{"compound": "Mg2InPN4", "space_group": "Pmn21, orthorhombic", "method": "MACE-MPA-0 (machine-learned potential)", "unit-cell volume (Z = 2) [Å³]": 194.9}
{"compound": "RbBrCl2", "space_group": "P63/mmc, hexagonal", "method": "r2SCAN", "conventional cell volume [Å³]": 362.0, "number of atoms in the cell": 8, "volume per atom [Å³]": 45.24}
{"compound": "palladium tin phosphide (Pd5SnP)", "space_group": "P4/mmm, tetragonal", "method": "WC", "conventional cell volume (Z = 1) [Å³]": 107.9}
{"compound": "Li3FeRhO5", "space_group": "P-1", "method": "r²SCAN+U", "cell volume V (Z = 2) [Å³]": 180.4}
{"compound": "copper mercury oxide (Cu4HgO5)", "space_group": "I4/m, tetragonal", "method": "PBEsol", "volume of the unit cell (20 atoms) [Å³]": 206.7}
{"compound": "intermetallic InGa5Bi6", "space_group": "P3m1, trigonal", "method": "r2SCAN", "cell volume [Å³]": 397.7, "number of atoms in the cell": 12}
{"compound": "cubic Mg2Sn", "method": "LDA", "volume of the unit cell [Å³]": 295.4, "number of formula units Z": 4}
{"compound": "InAl3O6", "space_group": "Cm", "method": "SevenNet-l3i5+D3(BJ) (machine-learned potential)", "unit cell volume [Å³]": 213.3, "number of formula units Z": 2, "volume per atom [Å³]": 10.66}